Simulation summary

Compound & Symmetry & Method & Result \\
\hline
Mg4ZrAg5 & No. 123 & SevenNet-0 (machine-learned potential) & cell volume (10 atoms) 189.6 Å³ \\
GaAl2B2As5 & Imm2 & DFT-PBEsol & cell volume 375.4 Å³; number of formula units Z 2 \\
inverse perovskite barium lithium fluoride & - & DFT-PBEsol & cell volume 62.05 Å³; number of formula units Z 1 \\
half-Heusler TiPtGe & F-43m & DFT-r2SCAN & cell volume 210.4 Å³; number of formula units Z 4 \\
Sm3Fe2GeSi2 & No. 63 & DFT-PBE & cell volume 633.9 Å³; number of atoms in the cell 32 \\
In2FeAlO6 & C2/m & DFT-PBEsol & cell volume 205.0 Å³; number of atoms in the cell 20 \\
SnS2O7 & No. 5 & DFT-PBE & cell volume 355.2 Å³; number of atoms in the cell 20; volume per atom 17.76 Å³ \\
MgHg4S3Te2 & R3m & DFT-HSE06 & cell volume (hexagonal axes, 30 atoms) 875.5 Å³; volume per atom 29.18 Å³ \\